DFT results

hexagonal HSY in P-6m2 was studied in HSE, where its computed minimum vertical gap between the valence and conduction bands equals 3.06 eV.
tetragonal lanthanum carbide in I4/mmm (ε_biax = -1% in the (001) plane) was studied in SevenNet-0 (machine-learned potential), where its energy relative to the unstrained structure equals 2.186 meV/atom and its ⟨σ_∥⟩ (tension positive) equals -2.085 GPa.
trigonal Co3H4O9Si2 in P31m was studied in r2SCAN+rVV10, where its volume equals 9.8 Å³ per atom.
trigonal NiMnSe2 (nickel manganese selenide) in P-3m1 was studied in HSE, where its computed minimum vertical gap between the valence and conduction bands equals 1.69 eV.